{"formula": "WPd₃", "sg": "Pm-3n, #223", "case": "on the lattice of WNi3", "xc": "r2SCAN", "GH [GPa]": 140.3, "polycrystalline Young's modulus (Hill) [GPa]": 395.0, "elastic stiffness c11 [GPa]": 1269, "elastic stiffness c12 [GPa]": 436.7, "elastic stiffness c44 [GPa]": 53.43, "polycrystalline Poisson's ratio ν (Hill average)": 0.408}
{"formula": "MnPd4Cu2Ni2", "sg": "Imm2", "xc": "MACE-MPA-0 (machine-learned potential)", "GH [GPa]": 61.98, "polycrystalline Young's modulus (Hill) [GPa]": 164.1, "maximum phonon frequency at Γ (simulation cell) [cm^-1]": 233.5, "enthalpy of mixing ΔH_mix from the I4/mmm end members MnPd₄Cu₄ and MnPd₄Ni₄ [meV per atom]": 5.421, "polycrystalline Poisson's ratio ν (Hill average)": 0.324, "vL (polycrystal) [km s⁻¹]": 4.916}
{"formula": "NiAu₅", "sg": "C2/m, #12", "xc": "PET-OMat-S (machine-learned potential)", "GH [GPa]": 17.28, "polycrystalline Young's modulus (Hill) [GPa]": 49.82, "polycrystalline Poisson's ratio ν (Hill average)": 0.441, "vL (polycrystal) [km s⁻¹]": 3.093, "transverse elastic wave velocity in the polycrystal [km s⁻¹]": 1.002, "ΘD (elastic) [K]": 132.6}
{"formula": "GaB₂P₃", "sg": "Imm2, #44", "xc": "PET-MAD-S 1.6 (machine-learned potential)", "GH [GPa]": 101.7, "polycrystalline Young's modulus (Hill) [GPa]": 242.3, "polycrystalline Poisson's ratio ν (Hill average)": 0.191, "Vickers hardness predicted by an empirical model [GPa]": 15.36, "vL (polycrystal) [km s⁻¹]": 8.575, "transverse elastic wave velocity in the polycrystal [km s⁻¹]": 5.298}
{"formula": "LaY2Co4Pb2", "sg": "C2/m", "xc": "SevenNet-l3i5 (machine-learned potential)", "GH [GPa]": 24.61, "polycrystalline Young's modulus (Hill) [GPa]": 66.86, "polycrystalline Poisson's ratio ν (Hill average)": 0.358, "vL (polycrystal) [km s⁻¹]": 3.599, "transverse elastic wave velocity in the polycrystal [km s⁻¹]": 1.691, "ΘD (elastic) [K]": 206.3}
{"formula": "Hf2Rh4NiPd", "sg": "Cmmm", "xc": "PET-OMat-S (machine-learned potential)", "GH [GPa]": 90.87, "polycrystalline Young's modulus (Hill) [GPa]": 237.1, "polycrystalline Poisson's ratio ν (Hill average)": 0.304, "vL (polycrystal) [km s⁻¹]": 5.012, "transverse elastic wave velocity in the polycrystal [km s⁻¹]": 2.658, "ΘD (elastic) [K]": 358.1}
{"formula": "LiAgLuBiTe₄", "sg": "P2/m, #10", "xc": "PET-MAD-S 1.6 (machine-learned potential)", "GH [GPa]": 17.78, "polycrystalline Young's modulus (Hill) [GPa]": 46.54, "maximum phonon frequency at Γ (simulation cell) [cm^-1]": 168.2, "polycrystalline Poisson's ratio ν (Hill average)": 0.309, "vL (polycrystal) [km s⁻¹]": 2.980, "transverse elastic wave velocity in the polycrystal [km s⁻¹]": 1.567}
{"formula": "Ti₄SiC₃", "sg": "P6₃/mmc, #194", "xc": "PET-OMAD-S (machine-learned potential)", "GH [GPa]": 136.4, "polycrystalline Young's modulus (Hill) [GPa]": 331.3, "elastic stiffness c11 [GPa]": 353.2, "elastic stiffness c12 [GPa]": 107.8, "elastic stiffness c13 [GPa]": 117.4, "elastic stiffness c33 [GPa]": 351.0}
{"formula": "Ir₇Ni", "sg": "Fm-3m, #225", "xc": "PET-OMat-S (machine-learned potential)", "GH [GPa]": 175.4, "polycrystalline Young's modulus (Hill) [GPa]": 442.6, "elastic stiffness c11 [GPa]": 491.3, "elastic stiffness c12 [GPa]": 218.4, "elastic stiffness c44 [GPa]": 207.5, "polycrystalline Poisson's ratio ν (Hill average)": 0.262}
{"formula": "ordered Sn₀.₅Ge₀.₅O₂", "sg": "P-42₁m, #113", "case": "2 + 2 superlattice", "xc": "r2SCAN", "GH [GPa]": 119.3, "polycrystalline Young's modulus (Hill) [GPa]": 304.4, "polycrystalline Poisson's ratio ν (Hill average)": 0.275, "vL (polycrystal) [km s⁻¹]": 7.634, "transverse elastic wave velocity in the polycrystal [km s⁻¹]": 4.251, "ΘD (elastic) [K]": 639.6}
{"formula": "LuCoH₆", "sg": "R-3m, #166", "xc": "SevenNet-l3i5 (machine-learned potential)", "GH [GPa]": 32.13, "polycrystalline Young's modulus (Hill) [GPa]": 88.06, "elastic stiffness c11 [GPa]": 186.9, "elastic stiffness c12 [GPa]": 98.25, "elastic stiffness c13 [GPa]": 77.53, "elastic stiffness c33 [GPa]": 151.6}
{"formula": "YBiO₂I₂", "sg": "P4mm, #99", "xc": "MACE-MPA-0+D3(BJ) (machine-learned potential)", "GH [GPa]": 24.13, "polycrystalline Young's modulus (Hill) [GPa]": 59.39, "elastic stiffness c11 [GPa]": 113.3, "elastic stiffness c12 [GPa]": 34.01, "elastic stiffness c13 [GPa]": 13.87, "elastic stiffness c33 [GPa]": 36.93}